First-principles data

## Al₆NiRh₃ [Amm2], at 4 GPa
HSE06 hybrid DFT results
average volume per atom: 13 Å^3/atom

## Zn₄Cd₂SSe₅ [Cm]
HSE06 hybrid DFT results
average volume per atom: 24 Å^3/atom

## ThHo₂ [R-3m]
r2SCAN+rVV10 results
average volume per atom: 31 Å^3/atom

## Cu4HfO4 [P21]
r2SCAN meta-GGA results
average volume per atom: 12 Å^3/atom

## MoPbF₆ [R-3m]
DFT (PBEsol) results
average volume per atom: 14 Å^3/atom

## VBiBa₂N₄ [P4mm]
DFT (PBEsol) results
average volume per atom: 18 Å^3/atom

## Ta₂N₃Cl [Fmmm]
r2SCAN meta-GGA results
average volume per atom: 16 Å^3/atom

## Nb₅BaO₈ [P4/m], -0.75% biaxial strain in the (001) plane
HSE06 hybrid DFT results
average volume per atom: 13 Å^3/atom